Computed values

Q: What does r²SCAN give for Cd2ZnS3 [Imm2] (at 300 K)?
A: The lattice thermal conductivity within one 100 nm grain (a) is 5.4 W/(m K), the lattice thermal conductivity within one 100 nm grain (b) is 3.9 W/(m K) and the lattice thermal conductivity within one 100 nm grain (c) is 4.3 W/(m K).

Task: estimate the HISS result for Na2BaSrBi2 [P-4m2].
Answer: lowest optical phonon at the zone centre (negative if imaginary) 44.93 cm⁻¹

Task: estimate the r²SCAN result for Rh2Mg3Ca [P6/mmm].
Answer: states at the Fermi level per eV per atom of its element (Ca 3d) 0.27 and states at the Fermi level per eV per atom of its element (Rh 4d) 0.44

Q: What does r2SCAN, against HSE06's band edges give for Ag_i in Sc2O3 [R-3c]?
A: The defect's donor level, below the conduction-band bottom is 0.96 eV, the defect's deepest level, from the nearer band edge is 1.75 eV and the defect's acceptor level, above the valence-band top is 5.07 eV.

Task: estimate the r²SCAN result for Al9CaSr4 [R-3m].
Answer: absorption of a small sphere in water (400 to 700 nm) 14 μm²/μm³ and absorption of a small sphere in water (700 to 1350 nm) 5.6 μm²/μm³

Task: estimate the r2SCAN+rVV10 result for Ga4CaAs4 [P-3m1].
Answer: bulk modulus 67 GPa

Q: What does r2SCAN+U give for V2CrBaO8 [P-3m1]?
A: The field gradient Vzz (Ba) is -13.5 ×10²¹ V/m², the field gradient's asymmetry (Ba) is 0.00, the quadrupole coupling size (Ba) is 77.1 MHz, the highest NQR line (Ba) is 38.6 MHz, the field gradient Vzz (Cr) is 8.52 ×10²¹ V/m² and the field gradient's asymmetry (Cr) is 0.11.

Task: estimate the r2SCAN with HSE06 band edges result for Mo_La in hexagonal La2O3.
Answer: transition level above valence band (-2/-3) 5.16 eV and transition level below conduction band (-2/-3) 0.13 eV